With r2SCAN, we obtain for Ga2Si2O7 (C2/c) an optical dielectric constant of 2.99, a lowest optical phonon frequency of 124 cm-1 and a max. Gamma-point phonon frequency (incl. LO/TO splitting) of 1168 cm-1.

With PBEsol, we obtain for a MgHg3SeTe3(11-20) slab (R3m) (6.8 Å thick) a surface formation energy of 0.23 J m⁻².

With PBEsol, we obtain for the (1 1 0) surface of iridium platinum silicide (IrPtSi) (F-43m) (6.0 Å thick) (remark: doubtful) a density of electronic states g(E) within roughly 0.2 eV on either side of the Fermi level of 0.655 states/eV per atom.

With PBEsol, we obtain for GaAl3As3Sb (Cm) (remark: without LO-TO splitting) an ω_max(Γ) of 355 cm-1.

Calculations on Ba2Ag2CuMgF14 (P-1) with r²SCAN+U yield an electric field gradient Vzz at Mg of 1.00 ×10²¹ V/m², an electric field gradient asymmetry η at the magnesium nucleus of 0.40, a magnitude of the Mg quadrupole coupling constant of 4.80 MHz and a Mg NQR frequency ν_NQR (highest line) of 1.40 MHz.

With r²SCAN with HSE06 band edges, we obtain for O vacancy in rhombohedral Ca3SiO5 (R3m) (site 3a at 0 0 0.94) (remark: further charges may be stable; The perfect crystal gains by a distortion that a defect or a carrier set off in another calculation, so it is probably unstable at 0 K, and these numbers are for the undistorted form) a zero-phonon energy for hole capture at a centre of charge +1 of 3.20 eV and a mean phonon energy ħω for hole capture at q = +1 of 57 meV.

With PBEsol, we obtain for PbNbNO2 (I4cm) an atomic volume of 13.5 Å3/atom.

With r²SCAN-L, we obtain for scandium molybdenum boride (ScMo2B6) (P6/mmm) a formation enthalpy of -0.54 eV/atom.

With r2SCAN, we obtain for ZrOs in contact with Ge (110) an energy per unit interface area of 0.47 J m⁻².

Calculations on Cs2CaI3Cl (Immm) with r2SCAN yield a minimum optical phonon frequency ω_min at the Γ point (imaginary modes negative) of 21.42 cm-1, an average ε∞ of 2.881 and a n∞ (orientational average) of 1.697.

Calculations on sodium calcium osmium oxide (NaCa3OsO6) (R-3c) with r2SCAN yield a modulus of the Os atomic spin moment with SO coupling of 1.29 μ_B.

Calculations on YAg3Te3 (R-3) with r²SCAN + spin-orbit coupling yield an intrinsic thermopower at 600 K with a scattering rate proportional to the density of states of 676 uV/K and an intrinsic thermopower at 900 K with a scattering rate proportional to the density of states of 519 uV/K.

Calculations on B1 CsF with r2SCAN yield a static dielectric constant ε0 of 8.4. Experimentally, CsF (Fm-3m) has a static permittivity of 8.08 (NaCl structure, 300 K).

Calculations on electron transport in neodymium palladium arsenide (NdPdAs) (P63/mmc) with r²SCAN + spin-orbit coupling (remark: The undoped crystal's own electrons and holes change the coefficient by 10 μV/K or more up to 10²¹ per cm³ at 300 K, up to 10²¹ at 600 K and up to 10²¹ at 900 K, and the second set's often at heavier doping and lower temperature too. Those values hang on the overlap, and on giving electrons and holes the same relaxation time. r2SCAN can close a real gap. In the DFT code and without spin-orbit coupling, HSE06 gives these bands no gap) yield a peak relaxation-time-normalized power factor at room temperature of 3.0 ×10¹⁰ W/(m K² s), a peak relaxation-time-normalized power factor at 600 K of 10 ×10¹⁰ W/(m K² s) and a peak relaxation-time-normalized power factor at 900 K of 15 ×10¹⁰ W/(m K² s).

Calculations on barium zirconium nitride (BaZrN2) (P4/nmm) with r2SCAN yield a 1D u_rms(Ba) at 298 K of 0.095 Å, a 1D u_rms(Zr) at 298 K of 0.063 Å and a 1D u_rms(N) at 298 K of 0.095 Å.

With r²SCAN+rVV10, we obtain for a-Si–B–Al–O (18.5 at.% Si, 13.1 at.% B, 4.7 at.% Al and 63.7 at.% O) (remark: a learned potential made the glass; the cells have voids) a specific heat capacity in the harmonic approximation at 100 K of 0.284 J/(g K), a specific heat capacity in the harmonic approximation at 150 K of 0.438 J/(g K), a specific heat capacity in the harmonic approximation at 200 K of 0.571 J/(g K), a specific heat capacity in the harmonic approximation at 250 K of 0.686 J/(g K), a specific heat capacity in the harmonic approximation at room temperature of 0.784 J/(g K) and a specific heat capacity in the harmonic approximation at 400 K of 0.937 J/(g K).

Calculations on Y4O4IBr3 (Cm) with HSE06+D3(BJ) yield a formation enthalpy of -3.24 eV/atom.

Calculations on the Co-Cu-Al compound Co2CuAl (Fm-3m) with PBEsol (remark: without LO-TO splitting) yield an ω_max(Γ) of 348 cm-1.

Calculations on Ba5Cd2Sb5F (Cmcm) with r²SCAN+rVV10 yield a Re(ε) at 633 nm of 15 and an imaginary dielectric function ε2(633 nm) of 6.7.

Calculations on the Fe-Co compound Fe5Co (Cmmm) with r²SCAN + spin-orbit coupling yield a spin magnetisation of 2.53 T.

Calculations on magnesium chromium oxide (MgCr2O6) (Amm2) with r²SCAN+U yield an electric field gradient Vzz at Mg of 1.42 ×10²¹ V/m², an electric field gradient asymmetry η at the magnesium nucleus of 0.91, a magnitude of the Mg quadrupole coupling constant of 6.85 MHz and a Mg NQR frequency ν_NQR (highest line) of 1.84 MHz.

With r2SCAN, we obtain for K4Al3Si3O12Cl sodalite an optical dielectric constant of 2.20, an ε_ion of 2.23, a refractive index of 1.48, a birefringence of 0.000, a below-gap reflectance of 0.038 and an αe of 27.3 Å³ per formula unit.

Calculations on Li_i in Hf3GeO8 (I-42m) with r²SCAN, against HSE06's band edges yield a donor level below the CBM of 1.37 eV, an acceptor ionization energy of 5.01 eV and a depth ΔE of the deepest defect level from the closer of Ec and Ev of 1.37 eV.

With r2SCAN, we obtain for GaPO3Se (P1) an electric field gradient Vzz at Se of -43.4 ×10²¹ V/m² and an electric field gradient asymmetry η at the selenium nucleus of 0.72.

Calculations on Ga2GeTe (I-42d) with HSE06+D3 yield a formation enthalpy of -0.21 eV/atom.

Calculations on Rb2TlAsF6 (R3) with r2SCAN yield a hole effective mass in the ab plane of 1.3 mₑ and a hole effective mass along [001] of 2.0 mₑ.

With PBEsol, we obtain for SnSiO4 (I-4) (+3% (001) biaxial strain) a minimum optical phonon frequency ω_min at the Γ point (imaginary modes negative) of 116.2 cm-1.

With r²SCAN+rVV10, we obtain for Cs3P7 (P41) an energy spacing of the two uppermost valence bands of 0.00 eV.

Calculations on the B_Si–B_Si center in HfSiO4 (I41/amd) with r2SCAN (remark: the host may rearrange around B_Si–B_Si(+1); a lower state of B_Si–B_Si(+1) may be missing) yield an Eb for (B_Si–B_Si)^• from B_Si^× + B_Si^• (> 0 is attractive) of 1.10 eV.

With r2SCAN, we obtain for TlCaO2Cl (P21/m) an energy spacing of the two uppermost valence bands of 0.00 eV.

Calculations on P6/mmm TaB2(10-11) on P4/mmm SrNb4O6(001) with r²SCAN+rVV10 yield a W_sep of 1.37 J m⁻², a minimum interfacial distance of 2.34 Å and a contact potential difference V_CPD of 1.50 eV.

Calculations on Nb3W3AlSn (R3) with r2SCAN (remark: doubtful) yield an e-ph resistivity at room temperature (I ∥ ab) of 127.2 μΩ-cm, a c-axis electron-phonon resistivity at room temperature of 122.8 μΩ-cm, an e-ph coupling constant of 0.532 and a conduction-electron mean free path at room temperature of 3.211 nm.